TaTiS$_{2}$Se$_{2}$ (space group No. 12), 2D slab, 1 layer thick; PBE+D3(BJ); cleavage energy E$_{cl}$: 0.6 J m⁻²
Al$_{39}$Ga$_{9}$N$_{48}$:Ge; r2SCAN (Freysoldt); (+1/−1) charge transition level (CTL) depth: 0.223 eV; U value of the defect: -0.341 eV; vertical ionization energy of the defect: 1.85 eV
zinc-blende BP (space group No. 216), ε$_{biax}$ = +1.5% in the (001) plane; PBEsol; lowest zone-centre optic mode frequency (negative when imaginary): 791.7 1/cm; average electronic part of the relative permittivity: 9.329; direction-averaged n(0): 3.054; birefringence (n$_{e}$ − n$_{o}$): -0.056; vs measured: unstrained BP (F-43m): electronic permittivity = 7.8 (300 K), refractive index = 3.3 (at 496 nm, 298 K, Brewster angle)
AlBP$_{2}$ (space group No. 115); PET-OMAD-S (machine-learned potential); elastic stiffness c44: 76.14 GPa; Poisson's ratio ν$_{H}$ in the Hill approximation: 0.269; empirically predicted hardness H$_{V}$: 9.161 GPa; aggregate compressional wave velocity V$_{P}$: 8.525 km s⁻¹; transverse sound velocity v$_{t}$ of the polycrystalline aggregate: 4.792 km s⁻¹; Debye temperature from elastic constants: 634.4 K
Cs2RhAsH6 (space group P-3m1); r2SCAN; calculated minimum direct energy gap: 0.87 eV
BeMnSiO$_{4}$ (space group No. 82), u: 6.8, double counting: following, kelvin: 600; PBEsol+DMFT at 600 K with U = 6.8 eV and no U on the anions, paramagnetic; energy gap from paramagnetic DMFT: 3.7 eV; maximum single-axis long-lived local moment of the paramagnetic phase from DMFT: 4.8 Bohr magnetons; largest DMFT instantaneous local moment m$_{inst}$ along the spin quantisation axis: 4.84 Bohr magnetons
C11b Hf$_{2}$Cu; PBEsol; mean density of states in a window of roughly ±0.4 eV centred on E$_{F}$: 0.569 states/eV per atom
LiMnTe$_{2}$ (space group No. 122), double counting: fixed, kelvin: 600; PBEsol+DMFT at 600 K with a fixed double counting; magnetic-ion character at the poorer band edge in DMFT, set to 0 if gapless or if a wide band determines the gap: 0.0 %
cinnabar-type HgO (space group No. 152); r2SCAN; heat of formation: -0.4 eV/atom; vs measured: formation enthalpy = -89.54 kJ/mol (red hexagonal)
half-Heusler MgPtSn, wavelength: 633, thickness: 10; PBEsol, for the best-conducting or the mean polarisation; lowest plasmon energy (best-conducting or mean polarization): 2.65 eV
zinc-blende ZnSe (space group F-43m), +1.5% biaxial strain in the (001) plane, other dimensions held; PBE; effective mass of electrons: 0.09 m_0; vs measured: unstrained ZnSe (F-43m): electron mass = 0.16 m_e (zone-centre band edge, estimated for 0 K)
Sr3Bi2Fe2O9 (space group Imm2); r2SCAN+rVV10; heat of formation: -2.2 eV/atom